Calculated properties

We ran diffusion Monte Carlo on cohesion (with LDA's fixed nodes, against r2SCAN) on NaCl-type CaTe and found that its cohesive energy correction ΔE_coh from diffusion quantum Monte Carlo is -0.05 eV atom⁻¹.